formula & symmetry & system & method & remark & result \\
\hline
Au2AgIn2Sn & P-4m2, #115 & - & BEEF-vdW & - & density of states within about 0.2 eV of the Fermi level 0.345 states/eV per atom \\
Cu2Te2S & C2/m, #12 & - & LDA & - & density of states within about 0.2 eV of the Fermi level 0.456 states/eV per atom \\
NiMgAs & F-43m, #216 & at the lattice parameters of NiZnAs & GGA-PBEsol & - & density of states within about 0.2 eV of the Fermi level 0.485 states/eV per atom; mean Fermi velocity 6.195 10⁵ m/s; shear modulus (Hill average) 50.50 GPa; Young's modulus (Hill average) 134.8 GPa; elastic constant C11 202.3 GPa; elastic constant C12 102.6 GPa \\
Ag4Ge & P4/nbm, #125 & - & r2SCAN+SOC & doubtful & density of states within about 0.2 eV of the Fermi level 0.327 states/eV per atom \\
AgCu2 & P63/mmc, #194 & - & HSE & - & density of states within about 0.2 eV of the Fermi level 0.233 states/eV per atom \\
ScCu4Cd & F-43m, #216 & at the lattice parameters of ScCu4In & HSE & - & density of states within about 0.2 eV of the Fermi level 0.378 states/eV per atom \\
CaZnSn & P63/mmc & - & HSE & - & density of states within about 0.2 eV of the Fermi level 0.088 states/eV per atom \\
LaCu2B2C & I4/mmm & - & r²SCAN & - & density of states within about 0.2 eV of the Fermi level 0.347 states/eV per atom; Drude plasma energy (mean over directions) 4.710 eV; Drude plasma energy (in the basal plane) 4.885 eV; Drude plasma energy (along c) 4.340 eV; resistivity times mean free path, ρλ (mean over directions) 14.34 10⁻¹⁶ Ω m²; resistivity times mean free path, ρλ (in the basal plane) 13.37 10⁻¹⁶ Ω m² \\
Sc2AlGa & P4/mmm, #123 & - & GGA-PBEsol & - & density of states within about 0.2 eV of the Fermi level 0.418 states/eV per atom; mean Fermi velocity 3.892 10⁵ m/s; shear modulus (Hill average) 38.62 GPa; Young's modulus (Hill average) 100.1 GPa; elastic constant C11 169.1 GPa; elastic constant C12 0.88 GPa \\
Nb2CrB6 & P6/mmm, #191 & at the lattice parameters of V2CrB6 & rSCAN & - & density of states within about 0.2 eV of the Fermi level 0.259 states/eV per atom; spin polarisation near the Fermi level 21.41 %; largest spin moment on one atom 1.982 μB \\
YCo2Ga2 & I4/mmm & - & MGGAC & - & density of states within about 0.2 eV of the Fermi level 0.489 states/eV per atom \\
TaNiSi4 & R-3m, #166 & - & GGA-PBEsol & - & density of states within about 0.2 eV of the Fermi level 0.443 states/eV per atom; shear modulus (Hill average) 73.32 GPa; Young's modulus (Hill average) 191.2 GPa; elastic constant C11 227.5 GPa; elastic constant C12 128.4 GPa; elastic constant C13 105.8 GPa \\